intermetallic CaPdCuGa (space group R3m)
functional: PET-OMAD-S (machine-learned potential)
volume of the conventional unit cell (hexagonal axes): 230.1 Å³
number of atoms in the cell: 12

Ti3AuO (space group Pm-3m)
functional: DFT-r2SCAN
volume of the unit cell: 69.70 Å³
number of formula units Z: 1

LaNdCrO₄ (lanthanum neodymium chromium oxide) (space group I4mm)
functional: SevenNet-0 (machine-learned potential)
cell volume: 206.0 Å³
number of atoms in the cell: 14

BaTiS₃ (barium titanium sulfide) (space group Pm-3m)
functional: DFT-HSE06
cell volume V (Z = 1): 110.2 Å³

intermetallic ZrWMn₄ (space group F-43m)
functional: SevenNet-l3i5 (machine-learned potential)
unit cell volume: 324.5 Å³
number of formula units Z: 4
volume per atom: 13.52 Å³

intermetallic Ti₂NbCo₄Al₅ (space group Pm)
functional: MACE-MPA-0 (machine-learned potential)
conventional cell volume: 164.6 Å³
number of atoms in the cell: 12
volume per atom: 13.72 Å³

LiCuTi₄S₈ (lithium copper titanium sulfide) (space group F-43m)
functional: DFT-PBEsol
volume of the conventional unit cell: 986.6 Å³
number of formula units Z: 4

cubic BaTiO₃ (space group Pm-3m)
functional: DFT-PBEsol
unit cell volume: 62.67 Å³
number of formula units Z: 1

LuGaO₃ (lutetium gallium oxide) (space group R3c)
functional: DFT-PBE
cell volume (hexagonal axes): 353.5 Å³
number of formula units Z: 6

Sr2ZrTiO6 (space group Pmm2)
functional: rigid-ion Morse (force field)
remark: doubtful
unit cell volume: 133.2 Å³
number of atoms in the cell: 10
volume per atom: 13.32 Å³

CO (space group Fm-3m)
functional: rev-vdW-DF2
unit cell volume (8 atoms): 62.35 Å³

TaPt2 (space group Immm)
functional: r2SCAN-L
cell volume V (Z = 2): 96.62 Å³
volume per atom: 16.10 Å³

intermetallic Ca₄Cu₃Au (space group Pmm2)
functional: DFT-r2SCAN
unit-cell volume: 192.6 Å³
number of formula units Z: 1
volume per atom: 24.08 Å³

ilmenite LiNbO₃
functional: r2SCAN+rVV10
cell volume (hexagonal axes, 30 atoms): 329.1 Å³

AgGaSeTe (space group P4/mmm)
functional: DFT-PBE
cell volume: 93.19 Å³
number of atoms in the cell: 4
volume per atom: 23.30 Å³

CuAuS₃ (copper gold sulfide) (space group C2/c)
functional: DFT-r2SCAN
unit cell volume (40 atoms): 866.8 Å³
volume per atom: 21.67 Å³